Simulation summary

At the optB88-vdW level, Ni<sub>2</sub>CuIn<sub>3</sub> (Cmmm) shows a cell volume V (12 atoms) of 215.7 Å³ and a volume per atom of 17.97 Å³.